At the GGA-PBEsol level, monoclinic MoNa2O2Te2 (space group C2/c) shows a minimum optical phonon frequency ω_min at the Γ point (imaginary modes negative) of 25.13 cm-1.

According to MACE-MPA-0 (machine-learned potential), monoclinic Sn3ZnPb2Se6 (space group C2/m) has a minimum optical phonon frequency ω_min at the Γ point (imaginary modes negative) of -85.01 cm-1.